First-principles data

Calculations on Se4 Sr1 Y3 [Cmmm, #65] with r2SCAN+rVV10 yield a Re(ε) at 633 nm of -2.7 and an imaginary relative permittivity (2nk) at 633 nm of 1.7.
With r²SCAN, we obtain for Ba2 Sn7 [R-3m, #166] a Re(ε) at 633 nm of -20 and an imaginary relative permittivity (2nk) at 633 nm of 19.
Calculations on Pd1 Rh2 Y3 [P4/mmm, #123] with r²SCAN yield a Re(ε) at 633 nm of -5.4 and an imaginary relative permittivity (2nk) at 633 nm of 9.5.
With r²SCAN, we obtain for Ir1 Mg8 [I4/mmm, #139] a Re(ε) at 633 nm of -14 and an imaginary relative permittivity (2nk) at 633 nm of 21.
Calculations on Si7 Y4 [Pmm2, #25] with r²SCAN yield a Re(ε) at 633 nm of -1.7 and an imaginary relative permittivity (2nk) at 633 nm of 22.
Calculations on YPtIn [P-62m] with r²SCAN yield a Re(ε) at 633 nm of 4.1 and an imaginary relative permittivity (2nk) at 633 nm of 18.
Calculations on YRhCu4 [F-43m] with r²SCAN yield a Re(ε) at 633 nm of -1.1 and an imaginary relative permittivity (2nk) at 633 nm of 19.
Calculations on Ca2Ga3Al [Fmmm] with r²SCAN yield a Re(ε) at 633 nm of 0.87 and an imaginary relative permittivity (2nk) at 633 nm of 25.